First-principles data

With r2SCAN+rVV10, we obtain for black phosphorus (P) an E_above_hull of 0.0 meV/atom, a cohesive energy per atom of 3.55 eV atom⁻¹, a DOS(EF) of 0.004 per eV per atom, a band value of the electronic specific heat coefficient of 0.01 mJ/(mol K²) and a crystallographic density Dx of 2.61 g/cc. As measured, it has a cohesive energy of 3.43 eV per atom (black phosphorus) and a density of 2.69 g/cm³ (orthorhombic black). Calculations on Fe2Cs3Br9 (P63/mmc) with r2SCAN+U+rVV10 yield a constant-volume heat capacity at 50 K of 202 J/(mol K), a constant-volume heat capacity at 100 K of 287 J/(mol K), a constant-volume heat capacity at 200 K of 330 J/(mol K), a constant-volume heat capacity at 298 K of 340 J/(mol K), a constant-volume heat capacity at 600 K of 347 J/(mol K) and a constant-volume heat capacity at 1000 K of 349 J/(mol K). With r²SCAN, we obtain for FeMnCrSb (F-43m) an E_above_hull of 185 meV/atom, a cohesive energy per atom of 3.41 eV atom⁻¹, a DOS(EF) of 0.28 per eV per atom, a band value of the electronic specific heat coefficient of 2.68 mJ/(mol K²), a crystallographic density Dx of 8.05 g/cc and a heat of formation with spin-orbit effects included of 0.071 eV atom⁻¹. With PBEsol+DMFT, we obtain for CrScB4 (Cmmm) an electronic heat capacity coefficient of 1.956 mJ/(mol K²).